{"compound": "CuMnTe4", "space_group": "No. 14", "method": "r2SCAN+rVV10", "shortest Cu–Te distance [Å]": 2.75, "Te–Te nearest-neighbor distance [Å]": 2.78, "shortest Mn–Te distance [Å]": 2.83}
{"compound": "Cu6MgS6", "space_group": "R-3m", "method": "r²SCAN", "S–S nearest-neighbor distance [Å]": 2.10, "shortest Cu–S distance [Å]": 2.17, "shortest Mg–S distance [Å]": 2.65}
{"compound": "Rb2NaSc3F12", "space_group": "No. 166", "method": "r²SCAN", "shortest Sc–F distance [Å]": 1.97, "shortest Na–F distance [Å]": 2.33, "shortest Rb–F distance [Å]": 2.87}
{"compound": "Rb2Np2Se5", "space_group": "No. 64", "method": "r2SCAN+rVV10", "shortest Np–Se distance [Å]": 2.85, "shortest Rb–Se distance [Å]": 3.39}
{"compound": "Pd2Cu9Au", "space_group": "P4/mmm", "method": "r²SCAN", "Cu–Cu nearest-neighbor distance [Å]": 2.59, "shortest Pd–Cu distance [Å]": 2.59, "shortest Cu–Au distance [Å]": 2.61}
{"compound": "Cs2Al2ZrMo6O24", "space_group": "No. 2", "method": "r²SCAN", "shortest Mo–O distance [Å]": 1.71, "shortest Al–O distance [Å]": 1.88, "shortest Zr–O distance [Å]": 2.08, "shortest Cs–O distance [Å]": 3.17}
{"compound": "Sc2HfRh5B2", "space_group": "No. 127", "method": "r²SCAN", "shortest Rh–B distance [Å]": 2.21, "shortest Hf–Rh distance [Å]": 2.71, "shortest Sc–B distance [Å]": 2.73}
{"compound": "Tl2CdNiF6", "space_group": "Fm-3m", "method": "r2SCAN+U", "shortest Ni–F distance [Å]": 2.02, "shortest Cd–F distance [Å]": 2.22, "shortest Tl–F distance [Å]": 3.00}
{"compound": "Ti4IrBi2", "space_group": "No. 140", "method": "r²SCAN", "Ir–Ir nearest-neighbor distance [Å]": 2.56, "shortest Ti–Ir distance [Å]": 2.64, "shortest Ti–Bi distance [Å]": 2.91}
{"compound": "K3CaIr2O9", "space_group": "No. 194", "method": "r²SCAN", "shortest Ir–O distance [Å]": 1.84, "shortest Ca–O distance [Å]": 2.27, "shortest K–O distance [Å]": 2.87}
{"compound": "Hf3Zn2", "space_group": "P4/mmm", "method": "r²SCAN", "shortest Hf–Zn distance [Å]": 2.83, "Hf–Hf nearest-neighbor distance [Å]": 3.11}
{"compound": "C10H18Cu2N4O10", "space_group": "No. 2", "method": "r2SCAN+rVV10", "shortest H–O distance [Å]": 0.97, "shortest N–H distance [Å]": 1.02, "shortest H–C distance [Å]": 1.08, "shortest C–O distance [Å]": 1.24, "C–C nearest-neighbor distance [Å]": 1.39, "shortest Cu–O distance [Å]": 1.95}
{"compound": "CuFe2(AsO4)2(OH)2", "space_group": "P-1", "method": "r2SCAN+U", "shortest H–O distance [Å]": 0.97, "shortest As–O distance [Å]": 1.67, "shortest Fe–O distance [Å]": 1.91, "shortest Cu–O distance [Å]": 1.94}
{"compound": "Rb2NbSe2S", "space_group": "No. 12", "method": "r2SCAN+rVV10", "shortest Nb–S distance [Å]": 2.37, "shortest Nb–Se distance [Å]": 2.40, "shortest Rb–Se distance [Å]": 3.35}
{"compound": "Li2TlCuCl4", "space_group": "No. 63", "method": "r²SCAN", "shortest Cu–Cl distance [Å]": 2.24, "shortest Li–Cl distance [Å]": 2.55, "shortest Tl–Cl distance [Å]": 3.14}
{"compound": "C21H12Cl2N2O3", "space_group": "No. 2", "method": "r2SCAN+rVV10", "shortest H–O distance [Å]": 1.00, "shortest C–H distance [Å]": 1.08, "shortest C–O distance [Å]": 1.21, "shortest C–N distance [Å]": 1.32, "C–C nearest-neighbor distance [Å]": 1.37, "shortest C–Cl distance [Å]": 1.72}
{"compound": "C16H12FeO2Se", "space_group": "P-1", "method": "r2SCAN+rVV10", "shortest H–C distance [Å]": 1.08, "shortest C–O distance [Å]": 1.15, "C–C nearest-neighbor distance [Å]": 1.22, "shortest Fe–C distance [Å]": 1.74, "shortest C–Se distance [Å]": 1.81}
{"compound": "CsMnP6O18", "space_group": "No. 2", "method": "r2SCAN+U", "shortest P–O distance [Å]": 1.45, "shortest Mn–O distance [Å]": 1.87, "shortest Cs–O distance [Å]": 3.08}
{"compound": "ZnAl3", "space_group": "No. 221", "method": "r²SCAN", "shortest Zn–Al distance [Å]": 2.81}
{"compound": "RbAg3ZrSe4", "space_group": "No. 215", "method": "r2SCAN+rVV10", "shortest Zr–Se distance [Å]": 2.52, "shortest Ag–Se distance [Å]": 2.74, "shortest Rb–Se distance [Å]": 3.13}
{"compound": "RuIrCuSi", "space_group": "No. 216", "method": "r²SCAN", "shortest Ir–Cu distance [Å]": 2.54, "shortest Ru–Cu distance [Å]": 2.54, "shortest Ru–Si distance [Å]": 2.54}
{"compound": "Hf2ON2", "space_group": "No. 1", "method": "r²SCAN", "shortest Hf–N distance [Å]": 2.05, "shortest Hf–O distance [Å]": 2.08}
{"compound": "Li2CuCo(PO4)2", "space_group": "No. 11", "method": "r2SCAN+U", "shortest P–O distance [Å]": 1.52, "shortest Cu–O distance [Å]": 1.94, "shortest Co–O distance [Å]": 2.05, "shortest Li–O distance [Å]": 2.10}
{"compound": "BaSrAu2", "space_group": "No. 38", "method": "r²SCAN", "Au–Au nearest-neighbor distance [Å]": 3.04, "shortest Sr–Au distance [Å]": 3.33, "shortest Ba–Au distance [Å]": 3.35}